[DFT (r2SCAN)] Ni13V2 [P-1]: convex hull distance ΔE_hull = 26 meV atom⁻¹, energy of cohesion = 4.75 eV/atom, N(EF) = 0.99 per eV per atom, unrenormalized Sommerfeld coefficient γ0 = 35.1 mJ/(mol K²), density = 8.96 g/cm³
[DFT (r2SCAN)] AlSc2 [P63/mmc]: equilibrium volume at 300 K = 21.53 Å³/atom, density at 300 K = 3.01 g/cm³, static bulk modulus = 73 GPa, 0 K bulk modulus = 72 GPa, 300 K bulk modulus = 71 GPa, heat capacity Cp at 300 K = 72.0 J/(mol K)
[PBEsol+DMFT] CoFe4Hf [F-43m]: γel = 189.12 mJ/(mol K²)
[DFT (r2SCAN)] InPtMg2 [P63/mmc]: convex hull distance ΔE_hull = 0.0 meV atom⁻¹, energy of cohesion = 3.49 eV/atom, N(EF) = 0.32 per eV per atom, unrenormalized Sommerfeld coefficient γ0 = 3.00 mJ/(mol K²), density = 7.60 g/cm³, formation energy E_f calculated with spin–orbit coupling (SOC) = -0.605 eV/atom
[DFT (r2SCAN)] Mn4Fe2P3 [Amm2]: convex hull distance ΔE_hull = 89 meV atom⁻¹, energy of cohesion = 4.05 eV/atom, N(EF) = 0.43 per eV per atom, unrenormalized Sommerfeld coefficient γ0 = 9.09 mJ/(mol K²), density = 6.39 g/cm³
[DFT (r2SCAN)] Cd2Na4Si3O10 [C2/c]: vibrational entropy at 50 K = 30 J/(mol K), vibrational entropy at 100 K = 106 J/(mol K), vibrational entropy at 200 K = 258 J/(mol K), vibrational entropy at 298 K = 384 J/(mol K), vibrational entropy at 600 K = 657 J/(mol K), vibrational entropy at 1000 K = 884 J/(mol K)
[DFT (PBEsol)] NiCu3 [Pm-3m]: lowest optical phonon frequency at Γ (imaginary shown as negative) = 188.4 1/cm, average linear CTE at 300 K = 12.51 ×10⁻⁶ K⁻¹, mean Gruneisen parameter ⟨γ⟩ (300 K) = 1.982, constant-pressure heat capacity (Cp) at 300 K = 96.28 J/(mol K), entropy at 298.15 K = 118.16 J/(mol K)
[DFT (r2SCAN)] Cu4Al with Sb on 1 of 4 Al sites: relative volume of formation = -3.51 %, ΔHf = -0.0602 eV/atom, energy relative to competing phases = 0.061 eV/atom
[DFT (r2SCAN)] Rh3Ni3Mo [P63/m]: convex hull distance ΔE_hull = 71 meV atom⁻¹, energy of cohesion = 5.21 eV/atom, N(EF) = 0.93 per eV per atom, unrenormalized Sommerfeld coefficient γ0 = 15.40 mJ/(mol K²), density = 10.83 g/cm³
[DFT (r2SCAN)] Bi2Ba2O5 [P21/c]: constant-volume heat capacity at 50 K = 69.3 J/(mol K), constant-volume heat capacity at 100 K = 123.3 J/(mol K), constant-volume heat capacity at 200 K = 175.5 J/(mol K), constant-volume heat capacity at 298 K = 197.1 J/(mol K), constant-volume heat capacity at 600 K = 216.9 J/(mol K), constant-volume heat capacity at 1000 K = 221.4 J/(mol K)
[PBEsol+DMFT] Co2SrSiGe [I4mm], lattice fixed to that of SrRh2SiGe: γel = 22.545 mJ/(mol K²)
[PBEsol+DMFT] ZnPdO2 [R-3m], +3.6% shear, axes [1-100] and [0001]: γel = 6.752 mJ/(mol K²)